* W6PtGa (#200): DFT (PBEsol) unit-cell volume (8 atoms) 122.7 Å³
* SrV3O8 (#12): r2SCAN+U unit-cell volume 338.4 Å³, number of atoms in the cell 24
* BaH2TeO2F4 (#31): r2SCAN+D3(BJ)-ATM unit-cell volume 269.3 Å³, number of atoms in the cell 20
* ScGe3O6H3 (#160): r2SCAN meta-GGA unit-cell volume (hexagonal axes, Z = 3) 549.4 Å³
* TaNb2MoCo8 (P3m1): HISS (remark: doubtful: the cell isn't fully relaxed) unit-cell volume (12 atoms) 161.1 Å³
* Mg2In3As3 (#99): DFT (PBEsol) unit-cell volume (Z = 1) 172.0 Å³, volume per atom 21.49 Å³
* W2Se3Te (Pmn21): PBE+D3(BJ) unit-cell volume 252.6 Å³, number of atoms in the cell 12
* Mn2FePd9 (P-3m1): DFT (PBEsol) unit-cell volume (Z = 1) 170.3 Å³